formula & space group & theory & remark & largest spin moment on one atom [μB] \\
\hline
InFeB$_{2}$O$_{6}$ & #148 & r2SCAN meta-GGA & not the ground state & 4.134 \\